{"compound": "Cs4SnGeI11Cl", "space_group": "Cm", "method": "r²SCAN+D3(BJ)-ATM", "cell volume V (36 atoms) [Å³]": 1544}